Simulation summary

rhombohedral RbLi6TaO6 in R-3m
functional: r2SCAN meta-GGA
nearest neighbours (Li–O): 1.95 Å
nearest neighbours (Ta–O): 2.02 Å
nearest neighbours (Rb–Li): 2.96 Å

orthorhombic K2NiSb2 in Cmcm
functional: r²SCAN+rVV10
nearest neighbours (Ni–Sb): 2.52 Å
nearest neighbours (K–Ni): 3.16 Å
nearest neighbours (K–Sb): 3.53 Å

tetragonal Pt2PdSb in P4/mmm
functional: r2SCAN meta-GGA
nearest neighbours (Pd–Sb): 2.84 Å
nearest neighbours (Pt–Pt): 2.84 Å

Sr3Co2O6 in C2
functional: r²SCAN+U
nearest neighbours (Co–O): 1.78 Å
nearest neighbours (Sr–O): 2.36 Å

rhombohedral NiTi3Sn2(PO4)6 in R3
functional: r²SCAN+U
nearest neighbours (P–O): 1.50 Å
nearest neighbours (Ti–O): 1.84 Å
nearest neighbours (Ni–O): 1.99 Å
nearest neighbours (Sn–O): 2.18 Å

tetragonal LaMgRhGe2 in I-4m2
functional: r2SCAN meta-GGA
nearest neighbours (Ge–Ge): 2.55 Å
nearest neighbours (Mg–Ge): 2.60 Å
nearest neighbours (Rh–Ge): 2.60 Å
nearest neighbours (La–Ge): 3.24 Å

Ta6MnGa in Pm-3
functional: r2SCAN meta-GGA
nearest neighbours (Ta–Ta): 2.54 Å
nearest neighbours (Ta–Mn): 2.87 Å
nearest neighbours (Ta–Ga): 2.88 Å

YCo4Ge in Cmmm
functional: r2SCAN meta-GGA
nearest neighbours (Co–Co): 2.41 Å
nearest neighbours (Co–Ge): 2.54 Å
nearest neighbours (Y–Co): 2.80 Å

tetragonal TiTa3Nb4 in P4/mmm
functional: r2SCAN meta-GGA
nearest neighbours (Ta–Nb): 2.85 Å
nearest neighbours (Ti–Nb): 2.86 Å

tetragonal YPd7Si2 in I4/mmm
functional: r2SCAN meta-GGA
nearest neighbours (Pd–Si): 2.42 Å
nearest neighbours (Y–Pd): 2.83 Å

monoclinic SrSbF in P2_1/m
functional: r²SCAN+rVV10
nearest neighbours (Sr–F): 2.53 Å
nearest neighbours (Sb–Sb): 2.96 Å

Ba(SeH)I in C2/m
functional: r²SCAN+rVV10
nearest neighbours (H–Se): 1.46 Å
nearest neighbours (Ba–Se): 3.22 Å
nearest neighbours (H–I): 3.45 Å

monoclinic Ba4Rh3C5 in C2/m
functional: r2SCAN meta-GGA
nearest neighbours (C–C): 1.28 Å
nearest neighbours (Rh–C): 1.96 Å
nearest neighbours (Ba–C): 2.89 Å

C10H11BrClNO3 in P21
functional: r²SCAN+rVV10
nearest neighbours (C–Br): 1.90 Å

Sr2ZnInN in P21/m
functional: r²SCAN+rVV10
nearest neighbours (Zn–N): 1.92 Å
nearest neighbours (Sr–N): 2.55 Å
nearest neighbours (Zn–In): 2.71 Å

tetragonal ZrTe4 in P4/mcc
functional: r²SCAN+rVV10
nearest neighbours (Te–Te): 2.87 Å
nearest neighbours (Zr–Te): 3.00 Å